Simulation summary

[HSE06] D03 Fe₃Si, under uniaxial strain of -1.5% in the [111] direction: computed energy band gap = 0.00 eV; vs measured: unstrained Fe3Si (Fm-3m): band gap = 0 eV (metallic, no gap)
[LDA] Cu₄CsS₃ (P4/mmm, tetragonal), neutral V_Cs center, 32-atom host supercell: density of states N(E) averaged over approximately EF ± 0.4 eV = 0.548 states/eV per atom